* ITZO glass (Sn:Zn:In = 53:30:17): r2SCAN+rVV10 (remark: a learned potential made the glass) high-frequency relative permittivity (ε<sub>∞</sub>) 4.29, static dielectric constant 15.5
* α-manganese selenide(210) slab, terminated by MnSe over MnSe: r²SCAN azimuthally averaged tensile surface stress 1.0 N/m
* Os(10-11) [P6<sub>3</sub>/mmc] on KBrO<sub>3</sub>(11-20) [R3m]: r2SCAN+rVV10 (remark: this method failed a lab check: work of separation) work of separation (WoS) 3.66 J m⁻²
* Ag2In2Te3S in C2: r2SCAN+rVV10 with HSE06 band edges p-type doping limit above the VBM 0.01 eV, n-type doping limit (E<sub>CBM</sub> − E<sub>F</sub>) 0.13 eV
* Sr<sub>2</sub>PtZn in R3m: HSE06 electronic density of states near the Fermi level (within about 0.2 eV) 0.455 states/eV per atom
* zincblende cadmium sulfide, substitutional nitrogen on the sulfur site (NS): HSE06 ZPL (e⁻ capture at q = 0) 1.46 eV, relaxation energy for electron capture in charge state 0 0.59 eV, mean phonon energy E<sub>ph</sub> for capture of an electron by the 0 charge state 26 meV, lower limit of the Huang-Rhys parameter for electron capture at q = 0 22.8, classical electron capture barrier for charge state 0 0.32 eV, emission peak energy for radiative electron capture in charge state 0 0.87 eV
* Hf<sub>2</sub>N<sub>2</sub>Se in P-3m1: r²SCAN phonon cutoff frequency 710 cm^-1, frequency of the uppermost LO branch as q → 0 661 cm^-1, centroid of the phonon DOS 310 cm^-1, T<sub>D</sub> derived from the average phonon frequency 596 K, maximum phonon gap 185 cm^-1, ZPE 57.7 meV per atom
* KCeCuTe3 in Cmcm: r2SCAN+rVV10 mean atoms-in-molecules (AIM) charge on K 0.81 e, mean atoms-in-molecules (AIM) charge on Ce 1.67 e, mean atoms-in-molecules (AIM) charge on Cu 0.16 e, mean atoms-in-molecules (AIM) charge on Te -0.88 e
* K<sub>2</sub>SiSe<sub>3</sub> in C2/m: r2SCAN + SOC r2SCAN E<sub>g</sub> w/ SOC 2.22 eV
* Hf4AlGe in P4/mcc: r²SCAN number of 4p electrons per germanium atom in filled states 3.0, germanium 4p band centre (filled states only, Fermi level at zero) -3.17 eV
* LaCePt<sub>8</sub> in P4/nmm, 2 + 2 superlattice: LDA+SOC electronic density of states near the Fermi level (within about 0.4 eV) 1.171 states/eV per atom
* barium germanate (BaGeO<sub>3</sub>) in C2/c: r²SCAN G-modulus 22.9 GPa, elastic modulus 62.2 GPa, Poisson's coefficient ν 0.36, calculated density 5.18 g cm⁻³, inverse volume compressibility 67.3 GPa, A<sub>U</sub> 3.4; vs experimental value: BaGeO3 (hexagonal): density = 4.73 g/cm³
* SrLaMgNbO<sub>6</sub> in I-4: r²SCAN atomic volume 13 Å^3/atom
* Si-B-Zn-O glass (cation ratio Si:B:Zn = 54:36:10): r2SCAN+rVV10 (remark: a learned potential made the glass; the cells have voids; this method failed its lab check; its conductivities tend to be low) thermal conductivity (Allen-Feldman, 600 K) 0.906 W/m·K
* NbV<sub>2</sub>Se<sub>6</sub> in P-31m, double counting: fixed, bands: r2scan, kelvin: 600: r2SCAN+DMFT at 600 K with a fixed double counting, paramagnetic band gap of the paramagnetic state from DMFT 0.0 eV, largest persistent on-site moment along one axis in the paramagnetic DMFT solution 0.95 μ_B, largest equal-time local moment ⟨m_z²⟩^(1/2) from dynamical mean-field theory (DMFT) 2.00 μ_B
* GaSbSSe2 in P3m1: optPBE-vdW lowest optical-branch frequency at the BZ center (negative for an imaginary mode) -33.39 cm^-1
* aluminum nitride (AlN), boron–calcium defect pair (BAl–CaAl): r²SCAN (1+/0) CTL above the VBM 0.06 eV, (0/1−) CTL above the VBM 1.02 eV
* CaLaC<sub>4</sub> in C2/m: r²SCAN wavelength of the dip in reflectivity 520 nm, R at the reflectance dip 1 %
* SrBiCuTe<sub>3</sub> in P2<sub>1</sub>/m: HSE06 calculated smallest direct gap 1.30 eV, calculated electronic band gap E<sub>g</sub> with SOC included 0.49 eV, calculated smallest same-k valence-to-conduction gap with SOC 0.52 eV
* ZrHfS<sub>3</sub>Te in P3m1: vdW-DF2 electronic density of states near the Fermi level (within about 0.2 eV) 0.257 states/eV per atom
* In(101) [I4/mmm] on CaI<sub>2</sub>(0001) [P-3m1]: r2SCAN+rVV10 closest atomic contact across the interface 3.78 Å, interface dipole barrier 0.276 eV
* Na<sub>3</sub>Cd<sub>2</sub>SbO<sub>6</sub> in C2/m, hydrogen interstitial defect (H<sub>i</sub>): the study of a defect in DD-RSH-CAM (with r2SCAN's lattice and size correction) formation energy of interstitial H⁺ with the Fermi level at the valence band maximum (DD-RSH-CAM, H<sub>2</sub> gas reference) -2.79 eV
* Sr2Ca3Si7 in P-62m: r²SCAN mean atoms-in-molecules (AIM) charge on Sr 1.33 e, mean atoms-in-molecules (AIM) charge on Ca 1.33 e, mean atoms-in-molecules (AIM) charge on Si -0.95 e
* LaNi3ZnAl in P2/m: HSE12s+SOC calculated E<sub>gap</sub> 0.0 eV